First-principles data

formula & symmetry & theory & result \\
\hline
SrNiO₂ & Cmcm, #63 & r2SCAN+U & unit cell volume (Z = 4) 221.1 Å³; volume per atom 13.82 Å³ \\
InAl₃NSb₃ & Pmm2, #25 & r2SCAN meta-GGA & unit cell volume (Z = 1) 192.8 Å³ \\
Ba₂NF & R3̄m, #166 & PET-MAD-S 1.6 (machine-learned potential) & unit cell volume (hexagonal axes) 277.9 Å³; number of formula units Z 3; volume per atom 23.15 Å³ \\
Au3AgSn3 & Cm & SevenNet-l3i5 (machine-learned potential) & unit cell volume 322.6 Å³; number of formula units Z 2 \\
NaBeSb & P6₃/mmc, #194 & DFT (PBE) & unit cell volume 140.7 Å³; number of atoms in the cell 6; volume per atom 23.45 Å³ \\
Hf₄C₃O & Cmmm, #65 & r2SCAN meta-GGA & unit cell volume 195.7 Å³; number of formula units Z 2 \\
AuAlS2 & I-42d & HSE06 hybrid DFT & unit cell volume 333.4 Å³; number of atoms in the cell 16; volume per atom 20.83 Å³ \\
HfAgSi₂ & P4/nmm, #129 & HSE06 hybrid DFT & unit cell volume 133.4 Å³; number of atoms in the cell 8 \\